Simulation summary

| formula | symmetry | theory | AFM ordering temperature (TN) [K] | T_ord (mean field) [K] | Curie–Weiss temperature [K] | magnon bandwidth W [meV] | maximum spin wave speed c_max [km s⁻¹] |
|---|---|---|---|---|---|---|---|
| Cu2YGdO2S2 | P4mm | DFT (r2SCAN) | 3.6 | 8.6 | -8.3 | 0.64 | 0.26 |